We ran PBEsol+DMFT at 600 K on FeTe (I-4m2) (double counting: following, kelvin: 600) and found that its magnetic ions' share of the states at the poorer edge of that gap is 82 %. We ran PBEsol+DMFT at 600 K on InCr(BO3)2 (R-3) and found that its magnetic ions' share of the states at the poorer edge of that gap is 82 %. When RbNiO2 (C2/m) (double counting: following, kelvin: 600) is calculated with PBEsol+DMFT at 600 K, the magnetic ions' share of the states at the poorer edge of that gap is 44 %. When monoclinic K1 Ni1 O2 (C2/m, no. 12) (double counting: following, kelvin: 600) is calculated with PBEsol+DMFT at 600 K, the magnetic ions' share of the states at the poorer edge of that gap is 54 %. We ran PBEsol+DMFT at 600 K on monoclinic Br2 Cl4 Mo1 Ti1 (P2/c, no. 13) and found that its magnetic ions' share of the states at the poorer edge of that gap is 38 %. We ran PBEsol+DMFT at 600 K on triclinic F2 Fe1 O3 Ru1 (P1̄, no. 2) (double counting: following, kelvin: 600) and found that its magnetic ions' share of the states at the poorer edge of that gap is 49 %. We ran PBEsol+DMFT at 600 K on tetragonal Br2 Fe2 O5 Sr3 (I4/mmm, no. 139) and found that its magnetic ions' share of the states at the poorer edge of that gap is 43 %. When rhombohedral Br8 K2 Mn3 (R3̄m, no. 166) is calculated with PBEsol+DMFT at 600 K, the magnetic ions' share of the states at the poorer edge of that gap is 0.0 %.